DFT results

formula; symmetry; case; theory; remark; result
InAl2Cl8; C2/m; -; r2SCAN+rVV10; -; "In-site V_zz -3.64 ×10²¹ V/m²; asymmetry parameter of the electric field gradient at In 0.82; absolute value of eQV_zz/h at the indium nucleus 68.0 MHz; position of the highest-frequency peak in the indium NQR spectrum 10.7 MHz; Al-site V_zz -1.72 ×10²¹ V/m²; asymmetry parameter of the electric field gradient at Al 0.18"
FeScTaO5; Cmc2_1; -; r2SCAN+U; -; "density 5.81 g/cm^3; ΔE vs. competing phases 36 meV per atom"
NiAs-type RhTe(10-10)/hexagonal InN(11-20) stack; -; -; r2SCAN+rVV10; -; "smallest cross-interface atomic separation 2.05 angstrom; interface dipole barrier 0.151 eV"
Cu2NiTaO6; P1; -; r2SCAN+U; -; net magnetization 0.1 μB/atom
OsSbSe; P2_1/c; -; HSE06+SOC; -; intrinsic conductivity normalised by the relaxation time τ at 900 K 0.00062 ×10¹⁸ per Ω m s
InGaP2S8; P222; -; r2SCAN+rVV10; -; "E above hull 80 meV per atom; E_coh 3.54 eV/atom; density 2.58 g/cm^3"
NbPt3; I4/mmm; -; r2SCAN; -; E_form -0.7 eV/atom
AgAuCl4; C2/c; F on Cl's site, site 8f at 0.12 0.02 0.41; r2SCAN+rVV10 with HSE06 band edges; -; "unpaired electron count at charge +1 1; unpaired electron count at charge 0 0.00"
Zr3TaFe8; R3m; -; r2SCAN; -; E_form -0.2 eV/atom
TlSrIO6; P-31c; -; r2SCAN; -; "E above hull 0.0 meV per atom; E_coh 3.67 eV/atom; density 6.22 g/cm^3; formation enthalpy with spin-orbit coupling -1.186 eV/atom"
Ti2NiPd6; Fmmm; -; r2SCAN; -; DOS at the Fermi level 0.30 per eV per atom
AgPSe3F6; C2/m; -; r2SCAN+SOC; -; "intrinsic σ/τ along the most conductive axis at 900 K 3.7e-05 ×10¹⁸ per Ω m s; electrical conductivity divided by relaxation time (undoped, second-best conducting axis, 900 K) 2.8e-05 ×10¹⁸ per Ω m s; σ_3/τ (undoped, 900 K) 1.9e-05 ×10¹⁸ per Ω m s"
LaZnBi2; I4/mmm; -; r2SCAN+rVV10; -; DOS at the Fermi level 0.40 per eV per atom
Na3Sr2CaSb2Bi; Amm2; Sr_Ca⁰ defect, 36-atom cell, from the pure elements; r2SCAN; -; defect formation enthalpy ΔH_f -0.2 eV
Ta2RuSi2; P4/mbm; -; HSE06; -; computed band gap including spin-orbit coupling 0.00 eV
Ra2CuMn(P2O7)2; P1; -; r2SCAN+U; -; "2p-projected electron count per O site in the occupied bands 5.1; centre of gravity of the occupied O 2p states with respect to the top of the valence band -4.17 eV"
Ag2CdZn3Ga2S8; P1; -; r2SCAN; -; "density 4.50 g/cm^3; ΔE vs. competing phases 8 meV per atom; E_coh 3.31 eV/atom"
TiCu5Ga2; P4/mmm; -; r2SCAN; -; bulk modulus K 147 GPa
PrTl; Pm-3m; -; r2SCAN; -; "average QTAIM atomic volume of Pr 24.8 Å3; average QTAIM atomic volume of Tl 35.3 Å3"
half-Heusler DyAuPb; -; -; r2SCAN; -; N(E_F) including spin-orbit coupling 0.06 per eV per atom
AcMgTlH; P4/nmm; -; r2SCAN; -; "Fermi-level DOS projected onto Ac 6d orbitals (per eV per Ac atom) 0.54; Fermi-level DOS projected onto Ac 5f orbitals (per eV per Ac atom) 0.11; Fermi-level DOS projected onto Tl 6s orbitals (per eV per Tl atom) 0.014; Fermi-level DOS projected onto Tl 6p orbitals (per eV per Tl atom) 0.80; Fermi-level DOS projected onto H 1s orbitals (per eV per H atom) 0.016"
In3BiTe4; I4/mmm; -; TM; doubtful; electronic DOS in a window of about ±0.2 eV centered on the Fermi energy 0.541 states/eV per atom
Na2ZnSi2O6; Fdd2; -; r2SCAN; -; energy separation between the two highest valence bands 0.00 eV
RuRhPdPt; P4mm; -; r2SCAN; -; N(E_F) including spin-orbit coupling 0.91 per eV per atom
ZrPbO4; I4_1/a; (110) slab, 7.4 Å film; PBEsol; -; surface electron affinity (EA) 5.4 eV
Fe2Pt3Co; C2/m; -; PET-OMat-S (machine-learned potential); -; E_form -0.2 eV/atom
EuThAs2; R-3m; -; r2SCAN+rVV10; -; volume 28 Å³/atom
V2FeB2; P4/mbm; u: 6.6, double counting: fixed, bands: r2scan, kelvin: 600; r2SCAN+DMFT at 600 K with U = 6.6 eV and a fixed double counting, paramagnetic; -; "DMFT spectral gap in the paramagnetic state 0.0 eV; DMFT long-time local moment along one axis in the paramagnetic state, maximum over sites 1.01 μ_B; largest equal-time local moment along one axis in DMFT 1.90 μ_B"
Zr2SeS3; Pmn21; electrons; HSE06+SOC; -; "(S²σ/τ)_max at T = 300 K 27 ×10¹⁰ W/(m K² s); (S²σ/τ)_max at T = 600 K 69 ×10¹⁰ W/(m K² s); (S²σ/τ)_max at T = 900 K 100 ×10¹⁰ W/(m K² s)"
MnNi3; P63/mmc; Co substituting for Mn, 1 in 6; HSE06; doubtful: the cells may be in different spin or electronic states, so their differences needn't come from the stated change; ΔE_sub 0.1 eV
ScRuCuIn; Pmmm; -; r2SCAN; -; "free-carrier plasma energy without interband screening 5.21 eV; minimum Drude plasma frequency over polarization directions 4.57 eV; lowest-energy plasmon 13.50 eV; opaque-surface solar absorptance α_sol 45 %; light transmittance τ_v of a 10 nm layer 27 %; energy width ΔE of the hyperbolic window 0.00 eV"
Ba2AgAu3; Fmmm; -; r2SCAN; -; "imaginary part of the interband dielectric function at 3 eV 5.0; imaginary part of the interband dielectric function at 5 eV 4.9"